Calculated properties

With r2SCAN+rVV10, we obtain for La2Os2Cl (P63/mmc) an electron occupation of the 5d subshell per lanthanum atom of 2.0, a barycentre of the filled part of the La 5d band referenced to the Fermi energy of -2.72 eV, an electron occupation of the 4f subshell per lanthanum atom of 0.2, a barycentre of the filled part of the La 4f band referenced to the Fermi energy of -2.27 eV, an electron occupation of the 5d subshell per osmium atom of 6.8 and a barycentre of the filled part of the Os 5d band referenced to the Fermi energy of -3.22 eV.
With DFT-r2SCAN, we obtain for Ge7 Pt12 Sc2 (P6̄) an electron occupation of the 4p subshell per germanium atom of 2.9 and a barycentre of the filled part of the Ge 4p band referenced to the Fermi energy of -4.91 eV.
Calculations on C₁₆H₁₃NO₃S₂ (P2₁) with r2SCAN+rVV10 yield an electron occupation of the 2p subshell per nitrogen atom of 3.8, an occupied N 2p band centre relative to the VBM of -4.95 eV, an electron occupation of the 3p subshell per sulfur atom of 2.6 and an occupied S 3p band centre relative to the VBM of -4.85 eV.
Calculations on Ni12Al3Sb (P4/mmm) with DFT-r2SCAN yield an electron occupation of the 3d subshell per nickel atom of 8.9, a barycentre of the filled part of the Ni 3d band referenced to the Fermi energy of -2.06 eV, an electron occupation of the 3p subshell per aluminum atom of 2.4, a barycentre of the filled part of the Al 3p band referenced to the Fermi energy of -4.34 eV, an electron occupation of the 5s subshell per antimony atom of 1.6 and a barycentre of the filled part of the Sb 5s band referenced to the Fermi energy of -10.93 eV.
With DFT-r2SCAN, we obtain for SrIrCuGe2 (I-4m2) an electron occupation of the 5d subshell per iridium atom of 8.2, a barycentre of the filled part of the Ir 5d band referenced to the Fermi energy of -2.98 eV, an electron occupation of the 3d subshell per copper atom of 9.7, a barycentre of the filled part of the Cu 3d band referenced to the Fermi energy of -3.50 eV, an electron occupation of the 4s subshell per germanium atom of 1.5 and a barycentre of the filled part of the Ge 4s band referenced to the Fermi energy of -9.12 eV.
Calculations on Ac1 Ba1 Bi1 O4 (Imma) with DFT-r2SCAN yield an electron occupation of the 6d subshell per actinium atom of 1.1, an occupied Ac 6d band centre relative to the VBM of -2.67 eV, an electron occupation of the 5f subshell per actinium atom of 0.5, an occupied Ac 5f band centre relative to the VBM of -2.22 eV, an electron occupation of the 2p subshell per oxygen atom of 5.0 and an occupied O 2p band centre relative to the VBM of -2.08 eV.
Calculations on Ga2 Pt9 W1 (P4/mmm) with DFT-r2SCAN yield an electron occupation of the 5d subshell per tungsten atom of 4.7, a barycentre of the filled part of the W 5d band referenced to the Fermi energy of -4.27 eV, an electron occupation of the 5d subshell per platinum atom of 8.9, a barycentre of the filled part of the Pt 5d band referenced to the Fermi energy of -3.86 eV, an electron occupation of the 4s subshell per gallium atom of 1.3 and a barycentre of the filled part of the Ga 4s band referenced to the Fermi energy of -7.24 eV.
Calculations on Ho2 La1 Rb3 Se6 (C2/m) with r2SCAN+rVV10 yield an electron occupation of the 4p subshell per rubidium atom of 6.0, an occupied Rb 4p band centre relative to the VBM of -10.38 eV, an electron occupation of the 5d subshell per lanthanum atom of 1.8, an electron occupation of the 4f subshell per lanthanum atom of 0.2, an occupied La 4f band centre relative to the VBM of -0.82 eV and an electron occupation of the 5d subshell per holmium atom of 1.8.
With DFT-r2SCAN, we obtain for La2Zn3GaGe4 (P-4m2) an electron occupation of the 5d subshell per lanthanum atom of 2.1, a barycentre of the filled part of the La 5d band referenced to the Fermi energy of -3.38 eV, an electron occupation of the 4f subshell per lanthanum atom of 0.2, a barycentre of the filled part of the La 4f band referenced to the Fermi energy of -1.66 eV, an electron occupation of the 3d subshell per zinc atom of 9.9 and a barycentre of the filled part of the Zn 3d band referenced to the Fermi energy of -8.14 eV.
With DFT-r2SCAN, we obtain for HfCrAl5 (P4/mmm) an electron occupation of the 5d subshell per hafnium atom of 3.5, a barycentre of the filled part of the Hf 5d band referenced to the Fermi energy of -2.82 eV, an electron occupation of the 3d subshell per chromium atom of 5.4, a barycentre of the filled part of the Cr 3d band referenced to the Fermi energy of -2.12 eV, an electron occupation of the 3p subshell per aluminum atom of 2.1 and a barycentre of the filled part of the Al 3p band referenced to the Fermi energy of -3.70 eV.
Calculations on Cr1 Mg6 N5 (P6₃/mcm) with DFT-r2SCAN yield an electron occupation of the 3d subshell per chromium atom of 4.7, an occupied Cr 3d band centre relative to the VBM of -3.18 eV, an electron occupation of the 2p subshell per nitrogen atom of 4.8 and an occupied N 2p band centre relative to the VBM of -3.54 eV.
Calculations on Au12 La2 Pd5 (R3̄m) with DFT-r2SCAN yield an electron occupation of the 5d subshell per gold atom of 9.7 and a barycentre of the filled part of the Au 5d band referenced to the Fermi energy of -4.45 eV.